Al2SbBi (R3m, rhombohedral) by DFT-r2SCAN -> conventional cell volume (hexagonal axes) 371.7 Å³, number of formula units Z 3, volume per atom 30.98 Å³
TaTi2Mo3 (I4/mmm, tetragonal) by DFT-r2SCAN -> conventional cell volume 384.8 Å³, number of atoms in the cell 24
Cs2NaI (Fm-3m, cubic) by r2SCAN+rVV10 -> conventional cell volume (16 atoms) 893.9 Å³
ScFe2GaC (Cmcm) by DFT-r2SCAN -> conventional cell volume 262.8 Å³, number of atoms in the cell 20
GaB2N2P (I-4m2, tetragonal) by DFT-PBEsol -> conventional cell volume (Z = 2) 114.5 Å³
niobium pentabromide (I4/m, tetragonal) by PBE+D3(BJ) -> conventional cell volume (12 atoms) 368.5 Å³
Ti2Ru (Cmcm) by DFT-r2SCAN -> conventional cell volume (12 atoms) 182.2 Å³
YCo2Si2 (I4/mmm, tetragonal) by PET-MAD-S 1.6 (machine-learned potential) -> conventional cell volume 144.1 Å³, number of atoms in the cell 10
Sr2IrGa (R3m, rhombohedral) by DFT-r2SCAN -> conventional cell volume (hexagonal axes) 396.2 Å³, number of formula units Z 3
Ti3Mo (Immm) by PET-MAD-S 1.6 (machine-learned potential) -> conventional cell volume 134.7 Å³, number of formula units Z 2, volume per atom 16.84 Å³
LiInSi (F-43m) by DFT-r2SCAN -> conventional cell volume 242.2 Å³, number of atoms in the cell 12, volume per atom 20.18 Å³
PtSe (R3m, rhombohedral) by DFT-PBEsol -> conventional cell volume (hexagonal axes, 18 atoms) 339.0 Å³